Simulation summary

crystal	space group	functional	result
In2AgLa3	P-3m1, trigonal	r2SCAN	resistivity times mean free path along worst axis 41.7 ×10⁻¹⁶ Ω m²; spin polarisation of current -5 %
PdAgAu6	P4/mmm	r2SCAN	unscreened plasma energy of free electrons 7.08 eV; least unscreened plasma energy over polarisations 6.93 eV; plasmonic quality −ε1/ε2 at 633 nm 0.90; sunlight absorbed by an opaque piece 27 %; daylight through a 10 nm film 38 %; width of hyperbolic range 0.00 eV